Calculated properties

[r²SCAN+rVV10] Ti(0001) on RuSi(110) (caesium chloride structure) (remark: this method failed its lab check): interfacial cleavage energy = 4.56 J/m^2, metal–substrate work of adhesion W_a (not exceeding 2σ_metal) = 4.56 J/m^2, contact angle (CA) = 26 °
[r²SCAN+rVV10] Os(0001)–MoN(0001) interface: interfacial cleavage energy = 3.71 J/m^2, metal–substrate work of adhesion W_a (not exceeding 2σ_metal) = 3.71 J/m^2, contact angle (CA) = 89 °, interface spacing = 1.30 Å
[r²SCAN+rVV10] C2/m Al2O3(100) on Pnma CaZrO3(010): work of separation (WoS) = 1.98 J/m^2, shortest nearest-neighbour distance across the interface = 1.91 Å, interface dipole (ID) = 1.04 eV
[r²SCAN+rVV10] Ibam Ba2ZnSb2(110) on I4/mcm TlSe(100): work of separation (WoS) = 0.978 J/m^2, shortest nearest-neighbour distance across the interface = 2.60 Å, interface dipole (ID) = -2.39 eV